{"formula": "Ge2 O6 Sn1", "sg": "C2/c, No. 15", "xc": "rigid-ion Morse (force field)", "cell volume (Z = 4) [Å³]": 493.0}
{"formula": "C1 Ge4", "sg": "I-4m2, No. 119", "xc": "DFT (PBEsol)", "cell volume V [Å³]": 367.0, "number of formula units Z": 4}
{"formula": "B1 K1 S2", "sg": "R-3c, No. 167", "xc": "PET-OMat-S+D3(BJ) (machine-learned potential)", "unit cell volume (hexagonal axes) [Å³]": 1733, "number of atoms in the cell": 72, "volume per atom [Å³]": 24.07}
{"formula": "Ir3 La1", "sg": "R-3m, No. 166", "xc": "PBE+D3", "unit cell volume (hexagonal axes, 36 atoms) [Å³]": 658.1}
{"formula": "Al1 Co4 Fe3", "sg": "P4/mbm, No. 127", "xc": "r2SCAN meta-GGA", "cell volume [Å³]": 366.4, "number of atoms in the cell": 32}
{"formula": "Al1 N5 Sc4", "sg": "R-3m, No. 166", "xc": "DFT (PBE)", "cell volume V (hexagonal axes) [Å³]": 326.4, "number of formula units Z": 3}
{"formula": "As1 Pd2 Te1", "sg": "P-6m2, No. 187", "xc": "OFR2", "volume of the unit cell (4 atoms) [Å³]": 77.14, "volume per atom [Å³]": 19.29}
{"formula": "HgSe2", "sg": "Pa-3", "xc": "PET-MAD-S 1.6 (machine-learned potential)", "unit-cell volume [Å³]": 313.0, "number of formula units Z": 4}
{"formula": "F3 K1 Ru1 Sn3", "sg": "Pm-3m, No. 221", "xc": "r2SCAN+rVV10", "unit-cell volume (8 atoms) [Å³]": 141.5}
{"formula": "Pb2 S1 Se1", "sg": "P4mm, No. 99", "xc": "rVV10", "volume of the conventional unit cell [Å³]": 116.0, "number of formula units Z": 1, "volume per atom [Å³]": 29.00}
{"formula": "Hf2 O9 Pb3 Ti1", "sg": "P4/mmm, No. 123", "xc": "SevenNet-l3i5 (machine-learned potential)", "unit cell volume (Z = 1) [Å³]": 207.0}
{"formula": "Au1 Hg3 Sr4", "sg": "Pmm2, No. 25", "xc": "r2SCAN+rVV10", "conventional cell volume (8 atoms) [Å³]": 253.7, "volume per atom [Å³]": 31.72}
{"formula": "TaTi2Si3C6", "sg": "P3m1", "xc": "r2SCAN meta-GGA", "volume of the conventional unit cell [Å³]": 143.3, "number of formula units Z": 1, "volume per atom [Å³]": 11.94}
{"formula": "La4FeCuCo2Ge8", "sg": "Cm", "xc": "HSE06 hybrid DFT", "cell volume V [Å³]": 618.8, "number of formula units Z": 2}
{"formula": "HfPo2Te3", "sg": "Cmcm", "xc": "vdW-DF3-opt2", "cell volume (Z = 4) [Å³]": 830.9}
{"formula": "RbHgUCl6", "sg": "P-31c", "xc": "r2SCAN+rVV10", "cell volume (18 atoms) [Å³]": 629.6}
{"formula": "Al4 Ga3 P7", "sg": "R3m, No. 160", "xc": "DFT (PBEsol)", "unit cell volume (hexagonal axes) [Å³]": 853.5, "number of formula units Z": 3}
{"formula": "Ge2 Ti3 Zr1", "sg": "Fmm2, No. 42", "xc": "SevenNet-0 (machine-learned potential)", "cell volume V [Å³]": 424.2, "number of formula units Z": 4, "volume per atom [Å³]": 17.67}
{"formula": "Cu2GaAlSe3S", "sg": "P1", "xc": "HSE06 hybrid DFT", "unit cell volume [Å³]": 169.5, "number of formula units Z": 1, "volume per atom [Å³]": 21.19}
{"formula": "Ca3 Cu1 In3 Si2", "sg": "P-62m, No. 189", "xc": "PET-OMat-S (machine-learned potential)", "volume of the conventional unit cell (9 atoms) [Å³]": 205.3}
{"formula": "Al1 N1", "sg": "Pa-3, No. 205", "xc": "MEAM (force field)", "cell volume V [Å³]": 170.0, "number of atoms in the cell": 16}
{"formula": "CsRbCdPb", "sg": "Ama2", "xc": "r2SCAN meta-GGA", "cell volume [Å³]": 729.7, "number of atoms in the cell": 16}
{"formula": "Bi2IrCoO6", "sg": "P4mm", "xc": "rev-vdW-DF2", "unit cell volume [Å³]": 122.7, "number of atoms in the cell": 10, "volume per atom [Å³]": 12.27}
{"formula": "As1 In4 P3", "sg": "P-43m, No. 215", "xc": "DFT-LDA", "conventional cell volume [Å³]": 202.0, "number of formula units Z": 1}